Simulation summary

Task: estimate the r2SCAN+rVV10 result for I-42d CdSiAs2(110) with a P-3m1 Co2AlSi2(0001) overlayer.
Answer: shortest interatomic distance across the interface 2.27 Å and dipole-induced potential shift at the interface 0.65 eV

Task: estimate the r2SCAN+rVV10 result for P3_221 SiO2(10-10) with a R-3m Sr3P2O8(0001) overlayer.
Answer: shortest interatomic distance across the interface 1.71 Å

Q: What does r2SCAN+rVV10 give for P2/c GdTaO4(001) with a Pm-3m CoGa(110) overlayer, coincidence cell 3?
A: The shortest interatomic distance across the interface is 1.98 Å and the dipole-induced potential shift at the interface is 0.787 eV.

Task: estimate the r2SCAN+rVV10 result for Fm-3m LaN(100) with a P-31m Ta2N(0001) overlayer.
Answer: shortest interatomic distance across the interface 1.97 Å and dipole-induced potential shift at the interface 2.88 eV

Task: estimate the r2SCAN+rVV10 result for F-43m GaSb(110) with a P6_3/mmc Sm(0001) overlayer.
Answer: shortest interatomic distance across the interface 2.92 Å and dipole-induced potential shift at the interface -0.89 eV

Q: What does r2SCAN+rVV10 give for P2_1 AsS2(100) with a C2/m Ni3Sn4(100) overlayer?
A: The shortest interatomic distance across the interface is 2.13 Å.

Q: What does r2SCAN+rVV10 give for P-6m2 InSe(0001) with a Fm-3m Rh2P(111) overlayer?
A: The shortest interatomic distance across the interface is 2.47 Å and the dipole-induced potential shift at the interface is 0.20 eV.

Q: What does r2SCAN+rVV10 give for R-3m Sb2Te3(0001) with a P-62m TaN(11-20) overlayer?
A: The shortest interatomic distance across the interface is 3.07 Å.

Q: What does r2SCAN+rVV10 give for P4_2/mnm MgF2(110) with an Imma Zn2SnO4(001) [spinel (100)] overlayer?
A: The shortest interatomic distance across the interface is 2.04 Å.

Task: estimate the r2SCAN+rVV10 result for Fm-3m Au(100) on Pnma Sn2S3(001).
Answer: shortest interatomic distance across the interface 2.39 Å and dipole-induced potential shift at the interface 0.356 eV

Task: estimate the r2SCAN+rVV10 result for P4mm PbTiO3(100) with a P2_1/c MoO2(010) overlayer.
Answer: shortest interatomic distance across the interface 1.83 Å and dipole-induced potential shift at the interface 0.70 eV

Q: What does r2SCAN+rVV10 give for I4/mmm La2O2Te(103) with a Pm-3m LaPd3(110) overlayer?
A: The shortest interatomic distance across the interface is 2.13 Å and the dipole-induced potential shift at the interface is 1.20 eV.

Q: What does r2SCAN+rVV10 give for C2/m Al2O3(100) with a P6/mmm NbB2(10-11) overlayer?
A: The shortest interatomic distance across the interface is 2.54 Å and the dipole-induced potential shift at the interface is 0.735 eV.

Q: What does r2SCAN+rVV10 give for Fd-3m LuIr2(110) on Pnma CaTiO3(100)?
A: The shortest interatomic distance across the interface is 2.06 Å and the dipole-induced potential shift at the interface is -0.23 eV.

Task: estimate the r2SCAN+rVV10 result for Fd-3m Si(100) with a P6_3/mmc RhTe(10-10) overlayer.
Answer: shortest interatomic distance across the interface 2.35 Å

Task: estimate the r2SCAN+rVV10 result for P4mm BaTiO3(210) with a P6/mmm La10Si8O3(10-10) overlayer.
Answer: shortest interatomic distance across the interface 1.72 Å and dipole-induced potential shift at the interface -0.171 eV